DFT results

1. trigonal LiNbO3: vdW-DF3-opt2 conventional cell volume (hexagonal axes) 317.7 Å³, number of formula units Z 6
2. MnO4V (Imma): r2SCAN+U conventional cell volume 253.2 Å³, number of formula units Z 4, volume per atom 10.55 Å³
3. P32Si8Sn7TiZn16 (P-4): r2SCANh conventional cell volume (64 atoms) 1316 Å³
4. InPdPrPt (P63mc): PET-OMat-S (machine-learned potential) conventional cell volume 175.3 Å³, number of atoms in the cell 8
5. BaCaO6Ti2 (P4/mmm): PET-MAD-S 1.6+D3(BJ) (machine-learned potential) conventional cell volume 119.4 Å³, number of atoms in the cell 10
6. Ag2SnGeTe4 (Fmm2): HSE06 conventional cell volume 1052 Å³, number of atoms in the cell 32
7. AlC2Hf4Se (P-6m2): r2SCAN conventional cell volume 129.7 Å³, number of atoms in the cell 8
8. AuRbTe3Zr (P21/m): r2SCAN+rVV10 conventional cell volume 379.1 Å³, number of atoms in the cell 12
9. AsO8SbScY (I-4m2): MACE-MPA-0 (machine-learned potential) conventional cell volume (24 atoms) 324.9 Å³
10. Al6NbW (P4/mmm): PBEsol conventional cell volume (8 atoms) 122.1 Å³
11. BSe3Y (P21/c): r2SCAN conventional cell volume 448.4 Å³, number of atoms in the cell 20
12. MgMo2Se6W (Cmcm): r2SCAN+rVV10 conventional cell volume 830.8 Å³, number of atoms in the cell 40
13. orthorhombic Bi2Nb2O9Sr: LAK conventional cell volume 808.6 Å³, number of atoms in the cell 56
14. AlNb3O6 (P6322): r2SCAN conventional cell volume 219.2 Å³, number of atoms in the cell 20
15. Ru2AgCuNi2 (Pm): PBEsol conventional cell volume (Z = 1) 76.61 Å³
16. Ga5In2N7 (R3m): HSEsol conventional cell volume (hexagonal axes, 42 atoms) 513.5 Å³
17. CuMoPtTa (Pmmm): MACE-MPA-0 (machine-learned potential) conventional cell volume 60.37 Å³, number of atoms in the cell 4
18. HgZnS2 (Pmc21): PBEsol conventional cell volume (8 atoms) 176.3 Å³
19. RuSi (P63/mmc): PET-OMat-S (machine-learned potential) conventional cell volume 57.33 Å³, number of formula units Z 2, volume per atom 14.33 Å³
20. CaSbBr (Fdd2): PBEsol conventional cell volume 721.0 Å³, number of formula units Z 8, volume per atom 30.04 Å³
21. HfZr2 (P6/mmm): r2SCAN conventional cell volume (Z = 1) 67.93 Å³
22. 6H-Ba4O9Ta2 (P63/m): r2SCAN conventional cell volume (30 atoms) 531.9 Å³
23. NiSi2Zr6 (P-62m): r2SCAN conventional cell volume 173.9 Å³, number of formula units Z 1
24. Al3RhS6 (R-3): PBEsol conventional cell volume (hexagonal axes, 30 atoms) 516.3 Å³
25. PTi (Fm-3m): HSE06 conventional cell volume 120.8 Å³, number of atoms in the cell 8
26. SnTiZn (P63/mmc): PBEsol conventional cell volume 104.3 Å³, number of formula units Z 2
27. SSe2Te3Zn6 (P31m): AM05 conventional cell volume 305.4 Å³, number of atoms in the cell 12
28. As3BaNi3 (Pm-3n): PBE conventional cell volume 282.0 Å³, number of atoms in the cell 14
29. P2Ru3Ti2 (R3m): r2SCAN0+SOC conventional cell volume (hexagonal axes, 21 atoms) 289.3 Å³
30. Al2Ni3Si (Cmmm): r2SCAN conventional cell volume 274.1 Å³, number of formula units Z 4
31. Sn4HgSe2Te3 (R3m): PET-OMAD-S (machine-learned potential) conventional cell volume (hexagonal axes) 845.3 Å³, number of formula units Z 3
32. NNbTa (P4/nmm): r2SCAN conventional cell volume (6 atoms) 78.54 Å³, volume per atom 13.09 Å³